First-principles data

compound  symmetry  system  functional  cubic forces at classical thermal displacements percent of harmonic  four phonon percent of heat carrying phonons scattering  tunnelling percent of conductivity
IrSn2  Fm-3m  calculated at 300 K  DFT (r2SCAN)  20  8  2
La4N2S3  C2/c  at 600 K  DFT (r2SCAN)  21  20  32